DFT results

[r²SCAN] CsSbBrF3 (P-1): per-atom electron population of the occupied Cs(5p) states = 6.0, occupied Cs 5p band center relative to the valence band maximum = -6.38 eV, per-atom electron population of the occupied Sb(5s) states = 1.7, occupied Sb 5s band center relative to the valence band maximum = -6.05 eV, per-atom electron population of the occupied Sb(5p) states = 1.3, occupied Sb 5p band center relative to the valence band maximum = -3.89 eV
[r²SCAN] YCoSiN (P4/nmm): per-atom electron population of the occupied N(2p) states = 4.2, nitrogen 2p band centre (filled states only, Fermi level at zero) = -4.17 eV
[r2SCAN+rVV10] C16H10AgClN4O6 (P-1): per-atom electron population of the occupied N(2p) states = 3.4, occupied N 2p band center relative to the valence band maximum = -3.87 eV, per-atom electron population of the occupied H(1s) states = 0.6, occupied H 1s band center relative to the valence band maximum = -5.95 eV, per-atom electron population of the occupied Cl(3p) states = 1.4, occupied Cl 3p band center relative to the valence band maximum = -7.87 eV
[r2SCAN+rVV10] La3AuN (Pnma): per-atom electron population of the occupied La(5d) states = 2.0, lanthanum 5d band centre (filled states only, Fermi level at zero) = -1.86 eV, per-atom electron population of the occupied La(4f) states = 0.2, lanthanum 4f band centre (filled states only, Fermi level at zero) = -2.13 eV, per-atom electron population of the occupied Au(5d) states = 9.4, gold 5d band centre (filled states only, Fermi level at zero) = -4.89 eV
[r²SCAN] LuScNi4 (F-43m): per-atom electron population of the occupied Lu(5d) states = 2.5, lutetium 5d band centre (filled states only, Fermi level at zero) = -2.79 eV, per-atom electron population of the occupied Lu(4f) states = 14, lutetium 4f band centre (filled states only, Fermi level at zero) = -4.57 eV, per-atom electron population of the occupied Sc(3d) states = 1.9, scandium 3d band centre (filled states only, Fermi level at zero) = -2.36 eV
[r²SCAN] Zr5Fe4Au (P4/mmm): per-atom electron population of the occupied Zr(4d) states = 3.2, zirconium 4d band centre (filled states only, Fermi level at zero) = -2.09 eV, per-atom electron population of the occupied Fe(3d) states = 6.8, iron 3d band centre (filled states only, Fermi level at zero) = -1.85 eV, per-atom electron population of the occupied Au(5d) states = 9.5, gold 5d band centre (filled states only, Fermi level at zero) = -5.35 eV
[r²SCAN] Y3RuIr2In2Sn (Amm2): per-atom electron population of the occupied In(5s) states = 1.1, indium 5s band centre (filled states only, Fermi level at zero) = -6.02 eV, per-atom electron population of the occupied In(5p) states = 2.1, indium 5p band centre (filled states only, Fermi level at zero) = -2.75 eV, per-atom electron population of the occupied Sn(5s) states = 1.3, tin 5s band centre (filled states only, Fermi level at zero) = -8.04 eV
[r²SCAN] Ti3Sn2O10 (Cmm2): per-atom electron population of the occupied Ti(3d) states = 1.9, occupied Ti 3d band center relative to the valence band maximum = -3.54 eV, per-atom electron population of the occupied Sn(5s) states = 0.6, occupied Sn 5s band center relative to the valence band maximum = -6.81 eV, per-atom electron population of the occupied Sn(5p) states = 0.8, occupied Sn 5p band center relative to the valence band maximum = -4.34 eV
[r²SCAN] Ga3Al5 (Fmmm): per-atom electron population of the occupied Ga(4s) states = 1.2, gallium 4s band centre (filled states only, Fermi level at zero) = -5.73 eV, per-atom electron population of the occupied Ga(4p) states = 2.1, gallium 4p band centre (filled states only, Fermi level at zero) = -4.50 eV, per-atom electron population of the occupied Al(3p) states = 1.9, aluminum 3p band centre (filled states only, Fermi level at zero) = -4.77 eV
[r2SCAN+rVV10] K2Cd3Cl8 (C2/m): per-atom electron population of the occupied K(3p) states = 6.0, occupied K 3p band center relative to the valence band maximum = -11.10 eV, per-atom electron population of the occupied Cd(4d) states = 10, occupied Cd 4d band center relative to the valence band maximum = -6.29 eV, per-atom electron population of the occupied Cl(3p) states = 5.7, occupied Cl 3p band center relative to the valence band maximum = -1.16 eV
[r²SCAN] VRh4Pt4 (I4/mmm): per-atom electron population of the occupied V(3d) states = 3.7, vanadium 3d band centre (filled states only, Fermi level at zero) = -2.63 eV, per-atom electron population of the occupied Rh(4d) states = 8.2, rhodium 4d band centre (filled states only, Fermi level at zero) = -3.03 eV, per-atom electron population of the occupied Pt(5d) states = 8.9, platinum 5d band centre (filled states only, Fermi level at zero) = -3.82 eV
[r2SCAN+rVV10] YHIBr (R3m): per-atom electron population of the occupied Y(4d) states = 1.9, per-atom electron population of the occupied H(1s) states = 1.2, occupied H 1s band center relative to the valence band maximum = -2.55 eV, per-atom electron population of the occupied I(5p) states = 5.2, occupied I 5p band center relative to the valence band maximum = -1.70 eV, per-atom electron population of the occupied Br(4p) states = 5.3